Simulation summary

Q: What does r2SCAN+rVV10 give for BaEuHgTe3 (space group Cmcm)?
A: The energy above the hull (EAH) is 10 meV atom⁻¹, the crystal binding energy relative to isolated atoms is 3.56 eV atom⁻¹, the total density of states (TDOS) at EF is 0.13 per eV per atom, the band value of the electronic specific heat coefficient is 1.92 mJ/(mol K²), the ρ is 6.91 g/cm³ and the spin-orbit-corrected formation energy per atom is -1.414 eV atom⁻¹.

Task: estimate the r2SCAN+U result for NiSrSi2O6 (space group C2/c).
Answer: vibrational entropy S_vib at T = 50 K 8 J/(mol K), vibrational entropy S_vib at T = 100 K 35 J/(mol K), vibrational entropy S_vib at T = 200 K 102 J/(mol K), vibrational entropy S_vib at T = 298 K 162 J/(mol K), vibrational entropy S_vib at T = 600 K 300 J/(mol K) and vibrational entropy S_vib at T = 1000 K 417 J/(mol K)

Task: estimate the r2SCAN+U result for Mn3O2F6 (space group Pc).
Answer: energy above the hull (EAH) 63 meV atom⁻¹, total density of states (TDOS) at EF 0.017 per eV per atom, band value of the electronic specific heat coefficient 0.4 mJ/(mol K²) and ρ 4.13 g/cm³

Task: estimate the r2SCAN+U result for Sr2Mn3H2P4O16 (space group P21/c).
Answer: CV at 50 K 86 J/(mol K), CV at 100 K 208 J/(mol K), CV at 200 K 348 J/(mol K), CV at 298 K 435 J/(mol K), CV at 600 K 567 J/(mol K) and CV at 1000 K 624 J/(mol K)

Q: What does r2SCAN give for Ho2SmCeN4 (space group P2/m)?
A: The energy above the hull (EAH) is 20 meV atom⁻¹, the total density of states (TDOS) at EF is 0.40 per eV per atom, the band value of the electronic specific heat coefficient is 7.52 mJ/(mol K²), the ρ is 9.22 g/cm³ and the net moment μ_net not counting the 4f electrons of Sm and Ho is 0.00 μB per formula unit.

Q: What does r2SCAN+U give for Mn3Cu2O8 (space group C2/m)?
A: The CV at 50 K is 20 J/(mol K), the CV at 100 K is 73 J/(mol K), the CV at 200 K is 173 J/(mol K), the CV at 298 K is 234 J/(mol K), the CV at 600 K is 296 J/(mol K) and the CV at 1000 K is 313 J/(mol K).

Q: What does r2SCAN give for MgSiN2 (space group P3m1)?
A: The S at 298.15 K is 45.24 J/(mol K).

Q: What does r2SCAN give for K2Cs2TeO5 (space group P42/mnm)?
A: The CV at 50 K is 77 J/(mol K), the CV at 100 K is 133 J/(mol K), the CV at 200 K is 186 J/(mol K), the CV at 298 K is 212 J/(mol K), the CV at 600 K is 238 J/(mol K) and the CV at 1000 K is 245 J/(mol K).